First-principles data

BiTe3 in R3m by MACE-MPA-0 (machine-learned potential) → unit-cell volume (hexagonal axes) 402.0 Å³, number of atoms in the cell 12